First-principles data

CdI2-type titanium(IV) telluride by anisotropic Eliashberg theory in PBEsol → T_c (aniso. Eliashberg) 0.2 K
Au2TlPb3 (space group P-4m2) by anisotropic Eliashberg theory in PBEsol → T_c (aniso. Eliashberg) 2.3 K
CuLa2Sb2 (space group P-4m2) by anisotropic Eliashberg theory in PBEsol → T_c (aniso. Eliashberg) 0.0 K
Hg2Rh (space group I4/mmm) by anisotropic Eliashberg theory in PBEsol → T_c (aniso. Eliashberg) 0.0 K